Computed values

AgAlSnTe₄ (I-4, tetragonal) by the RPA on the volume (on r²SCAN's orbitals) -> volume by the RPA 32.86 Å³ per atom
Dy5Se4 (R-3m), (10-110) surface by r2SCAN -> adsorption energy of whole H2 in r2SCAN -0.16 eV